We ran r²SCAN+rVV10 on ScY6Te8 [Fm-3m, no. 225] and found that its bulk modulus is 59 GPa.
We ran GGA-PBEsol on PtMo2Ta [Ama2, no. 40] and found that its density is 14.92 g/cm³, its mean distance to the nearest neighbour is 2.569 Å, its lattice constant a is 4.987 Å, its lattice constant b is 7.122 Å, its lattice constant c is 7.118 Å and its mean distance from Mo to its 14 nearest neighbours is 2.915 Å.
We ran r²SCAN+rVV10 on PbO (lead(II) oxide) [Aem2, no. 39] and found that its electrons per atom (filled shells, Pb 6s) is 1.7, its band centre from the valence band top (filled shells, Pb 6s) is -6.01 eV, its electrons per atom (filled shells, Pb 6p) is 1.2, its band centre from the valence band top (filled shells, Pb 6p) is -2.66 eV, its electrons per atom (filled shells, O 2p) is 4.9 and its band centre from the valence band top (filled shells, O 2p) is -2.29 eV.
We ran r²SCAN on GaIn4Ag15 [P4/mmm, no. 123] and found that its interband ε2 (3 eV) is 5.9 and its interband ε2 (5 eV) is 3.6.